r2SCANh gives Ba2CrRuO6 in #186 an energy gap at the r²SCANh level of 1.80 eV and a difference between the direct and fundamental band gaps (r2SCANh) of 0.05 eV.